## trigonal manganese bromide (MnBr2) in P-3m1
r²SCAN results
heat of formation: -1.24 eV atom⁻¹
observed: formation enthalpy = -384.9 kJ/mol (hexagonal, 298 K)

## TiTa6Mo2 in C2/m
r²SCAN results
Re(ε) at 633 nm: -2.2
dielectric loss factor ε″ at 633 nm wavelength: 18

## monoclinic gallium telluride (20-1) with a MAX-phase Ti2AlN(0001) overlayer
r2SCAN+rVV10 results
shortest film–substrate distance: 2.58 Å
interface dipole potential step ΔV: 0.38 eV

## CdI2-type titanium ditelluride, strained +4.5% in shear between [1-100] and [11-20]
r2SCAN+D3(BJ)-ATM results
near-Fermi-level density of states (DOS, window half-width ≈ 0.2 eV): 0.427 states/eV per atom
⟨vF⟩: 3.937 10⁵ m/s
energy difference ΔE with respect to the unstrained lattice: 5.211 meV per atom
stress in shear: 1.405 GPa

## SrZn6Ga4 in P-6m2
r²SCAN results
σ_abs/V for a small spherical nanoparticle in water at λ = 400–700 nm: 7.9 μm²/μm³
σ_abs/V for a small spherical nanoparticle in water at λ = 700–1350 nm: 2.2 μm²/μm³

## interface between sodium(110) and barium fluoride (111)
r2SCAN+rVV10 results
remark: this method failed a lab check: a work of adhesion's change between two substrates
interfacial cleavage energy: 0.26 J m⁻²
Wad (capped at 2γ_metal): 0.26 J m⁻²
angle of contact: 90 degrees

## Zn2Ge2As3P in C2, holes
HSE06 + SOC results
(PF/τ)_max (300 K, abs(S) ≥ 100 μV/K): 7.2 ×10¹⁰ W/(m K² s)
(PF/τ)_max (600 K, abs(S) ≥ 100 μV/K): 29 ×10¹⁰ W/(m K² s)

## monoclinic In6Se7 in P21/m, F atom occupying a Se lattice site, 2e (0.16, 0.25, 0.49), under optimal growth conditions for forming this defect
r2SCAN+rVV10 with HSE06 band edges results
defect formation energy with EF halfway between the VBM and CBM: 0.51 eV

## triclinic C7H11NOS in P-1
r2SCAN+rVV10 results
average partial charge on carbon by Bader partitioning: 0.25 e
average partial charge on hydrogen by Bader partitioning: 0.09 e
average partial charge on oxygen by Bader partitioning: -1.27 e
average partial charge on nitrogen by Bader partitioning: -1.34 e
average partial charge on sulfur by Bader partitioning: -0.08 e

## orthorhombic ordered Cd0.2Zn0.8Te0.8S0.2 in Imm2
r2SCAN+rVV10 results
single-crystal elastic constant C11: 92.2 GPa
single-crystal elastic constant C12: 26.2 GPa
single-crystal elastic constant C13: 44.7 GPa
single-crystal elastic constant C22: 91.6 GPa
single-crystal elastic constant C23: 44.0 GPa
single-crystal elastic constant C33: 74.0 GPa

## CaBi2HfO6 in R3, N on O's site, site 9b at 0.01 0.42 0.78
DD-RSH-CAM results
trap level Et − Ev (3+/2+): 1.33 eV
trap depth Ec − Et (3+/2+): 3.63 eV

## Gd3Ni13B2 in P6/mmm
r²SCAN results
remark: metallic, and in good metals electrons carry most of the heat
B/G: 2.09
speed of sound (longitudinal): 5.46 km s⁻¹
sound velocity vT (shear mode): 2.95 km s⁻¹
Debye-averaged speed of sound: 3.29 km s⁻¹
ΘD: 421 K
minimum lattice thermal conductivity κ_min: 1.2 W/(m·K)

## monoclinic Sc5GeS5 in C2/m, neutral S vacancy
r²SCAN results
vacancy-induced change in total magnetic moment: 0.00 μB

## trigonal MoTiSiC3 in P3m1, neutral Ti vacancy (site 2 of 2), relative to the pure elements, supercell of 48 atoms
LDA results
remark: doubtful: it includes the strain energy of another functional's geometry
formation enthalpy: 5.80 eV

## YGa/AlGaN2(0001)
r2SCAN with HSE06 band edges results
remark: this method failed its lab check
electron barrier height: 0.97 eV
hole barrier height: 3.21 eV

## orthorhombic WMgSr2N4 in Pmmn
r²SCAN results
heat of formation: -1.11 eV atom⁻¹